First-principles data

Cl6NaRbTc (space group P-31c) was studied in r²SCAN+rVV10, where its modulus of the sodium nuclear quadrupole coupling e²Qq/h equals 0.965 MHz, its highest nuclear quadrupole resonance frequency of sodium equals 0.482 MHz, its principal EFG component V_zz at the Tc site equals -0.29 ×10²¹ V/m², its quadrupole asymmetry parameter for technetium equals 0.00, its modulus of the technetium nuclear quadrupole coupling e²Qq/h equals 0.899 MHz and its highest nuclear quadrupole resonance frequency of technetium equals 0.150 MHz.
Within r²SCAN with HSE06 band edges, Sc on Si's site in α-Si3N4 (space group P31c) (site 6c at 0.08 0.51 0, in the growth that favours it most) (remark: further charges may be stable) is found to have a formation energy for E_F in the middle of the band gap of 1.71 eV.
MoRu2 (space group C2/m) (+3% axial strain along [100] at fixed cross-section) was studied in PET-OMat-S (machine-learned potential), where its strain energy E_s equals 16.11 meV/atom and its uniaxial tensile stress (negative in compression) equals 11.44 GPa.
Within DFT-r2SCAN, IrMgPtTi (space group I-4m2) is found to have an unscreened free-electron (Drude) plasma energy of 4.69 eV, a minimum principal-axis bare plasma energy ħω_p,min of 1.49 eV, a lowest plasmon excitation energy of 17.85 eV, a solar absorptance of an opaque sample of 40 %, a VLT (10 nm film) of 19 % and a hyperbolic bandwidth of 0.17 eV.
As2Mg2Sr (space group P-3m1) (uniaxial strain ∥ [0001]: +1.5%) was studied in DFT-PBEsol (remark: without LO-TO splitting), where its ω_max(Γ) equals 267 cm-1.
Within DFT-PBEsol, the (001) surface of La5Pt2 (space group C2/c) (3.6 Å film) is found to have a DOS near E_F (about ±0.2 eV) of 1.684 states/eV per atom.
BaINaO6Sr (space group F-43m) was studied in WC, where its K_0 equals 88 GPa.
Within r²SCAN+rVV10, the (10-14) surface plane of As2GeSe4 (space group R-3m) (half a layer of Ge termination above Se) is found to have an occupied surface-state energy relative to the VBM of 0.16 eV and an azimuthally averaged tensile surface stress of -0.5 N/m.
Within DFT-r2SCAN, Ce2GaRh2 (space group P-1) is found to have a number of electrons in occupied 5d states per Ce atom of 2.3, an occupied Ce 5d band center relative to the Fermi level of -2.45 eV, a number of electrons in occupied 4f states per Ce atom of 1.1, an occupied Ce 4f band center relative to the Fermi level of -0.82 eV, a number of electrons in occupied 4d states per Rh atom of 8.2 and an occupied Rh 4d band center relative to the Fermi level of -2.85 eV.
Within DFT-r2SCAN, AlIn2La6 (space group P-62m) is found to have a mean atomic volume of 33.9 Å3/atom.
Within r²SCAN+rVV10, LaAgSn2Te4 (space group P2/m) is found to have a K_0 of 48 GPa.
Within r²SCAN+rVV10, the NdGa2(10-12)/Ga2AsP(100) [zincblende (110)] interface is found to have a d_min (film–substrate) of 2.41 Å and a dipole potential step across the interface of -1.92 eV.